Computed values

- ScHfPd4Ga2 (space group P-6m2): r²SCAN computed band gap with spin-orbit coupling 0.00 eV
- LaCuO2(11-20) with a Ba3W2O9(11-20) overlayer: r2SCAN+rVV10 with HSE06 band edges valence offset (film less substrate) -1.26 eV, conduction offset (film less substrate) -0.15 eV
- CoPd2Ni6 (space group No. 12): PET-OMat-S (machine-learned potential) lowest optical phonon at the zone centre (negative if imaginary) 130.0 cm⁻¹
- Gd2Ti2O7 (space group C2/m), (111) surface, ending in O over GdO: r²SCAN filled surface states above valence top 0.17 eV, tensile surface stress averaged over directions 0.1 N/m
- TlBaVS4 (space group No. 11): r2SCAN+rVV10 formation energy -1.34 eV/atom
- CaMg2AsSb(11-20) surface (space group No. 156), d_slab = 6.7 Å: LDA (remark: doubtful: it includes the strain energy of another functional's geometry) surface energy 0.87 J/m2
- Li/Ga2AsSb(001): r2SCAN with HSE06 band edges (remark: this method failed a lab check: a barrier's change between two contacts on one III–V crystal; this method failed a lab check: a barrier's change between two nitrides or other such compounds on Si or Ge) hole barrier 0.83 eV
- RuO2F (space group No. 52): r²SCAN bulk over shear modulus 2.02, longitudinal sound speed 4.33 km/s, transverse sound speed 2.36 km/s, mean sound speed 2.64 km/s, Debye temperature 331 K, minimum lattice thermal conductivity 0.90 W/(m K)
- Y8Si11 (space group No. 44), C in an interstitial position (C_i): r²SCAN binding energy of one added C atom -1.38 eV, volume that one added C atom takes up 8.5 Å³, change of the cell's net moment with one C atom added 0.00 μB
- Ag14Sn2Se9 (space group No. 2): r²SCAN energy above hull 86 meV/atom, cohesive energy 2.89 eV/atom, density 6.98 g/cm³, formation energy with spin-orbit coupling -0.110 eV/atom
- YAcW2N6 (space group No. 15): r²SCAN nearest neighbours (W–N) 1.79 Å, nearest neighbours (Y–N) 2.34 Å, nearest neighbours (Ac–N) 2.61 Å
- C12H18N2O3S (space group No. 2): r2SCAN+rVV10 bulk modulus 10 GPa